DFT results

Within r2SCAN, Fe<sub>4</sub>Ag<sub>5</sub> (space group I4/mmm) is found to have a volume of the unit cell of 275.0 Å³, a number of atoms in the cell of 18 and a volume per atom of 15.28 Å³.
KAgSe (space group P4/nmm) was studied in r2SCAN, where its volume of the unit cell (6 atoms) equals 155.5 Å³.
Y(BH<sub>4</sub>)Br<sub>2</sub> (space group C2/m) was studied in r²SCAN+rVV10, where its volume of the unit cell equals 565.4 Å³ and its number of atoms in the cell equals 32.
Cs<sub>2</sub>Ba<sub>5</sub>Nb<sub>6</sub>O<sub>21</sub> (space group R-3m) was studied in r2SCAN, where its volume of the unit cell (hexagonal axes, 102 atoms) equals 1588 Å³.
Within r²SCAN+rVV10, K2SrTa2O7 (space group I4/mmm) is found to have a volume of the unit cell of 340.8 Å³ and a number of formula units Z of 2.
CaPbCu2F8 (space group I-4) was studied in r2SCAN, where its volume of the unit cell equals 329.0 Å³, its number of formula units Z equals 2 and its volume per atom equals 13.71 Å³.
Within r²SCAN-L, Hf<sub>2</sub>ZrCuN (space group P4/mmm) is found to have a volume of the unit cell of 83.65 Å³ and a number of formula units Z of 1.
BaTa<sub>2</sub>O<sub>6</sub> (barium metatantalate) (space group Pbam) was studied in r2SCAN, where its volume of the unit cell (18 atoms) equals 249.4 Å³.
HfAuAl (space group P-6m2) was studied in HSE06, where its volume of the unit cell equals 54.28 Å³ and its number of formula units Z equals 1.
rock-salt SnS (space group Fm-3m) was studied in PBEsol, where its volume of the unit cell equals 188.7 Å³, its number of atoms in the cell equals 8 and its volume per atom equals 23.59 Å³.
Within EAM (force field), CoPtPd<sub>5</sub> (space group R3m) is found to have a volume of the unit cell (hexagonal axes) of 300.1 Å³, a number of formula units Z of 3 and a volume per atom of 14.29 Å³.
Within PET-MAD-S 1.6 (machine-learned potential), chalcopyrite zinc germanium phosphide is found to have a volume of the unit cell of 319.8 Å³ and a number of formula units Z of 4.
PbBiScTe4 (space group I-4m2) was studied in r2SCAN, where its volume of the unit cell (Z = 2) equals 487.5 Å³.
Within AM05, CrMo3Ru2 (space group R-3m) is found to have a volume of the unit cell (hexagonal axes, Z = 3) of 256.9 Å³.
BaTl<sub>2</sub>Se<sub>2</sub>O<sub>8</sub> (space group R-3m) was studied in MS0, where its volume of the unit cell (hexagonal axes) equals 678.4 Å³ and its number of formula units Z equals 3.
Within PET-OMAD-S (machine-learned potential), HgZnSe<sub>2</sub> (space group P3m1) is found to have a volume of the unit cell of 203.8 Å³ and a number of atoms in the cell of 8.